CdGe2I6 (space group P-31m) by r2SCAN+rVV10, averaged at 300 K → mean hole mass 1.30 mₑ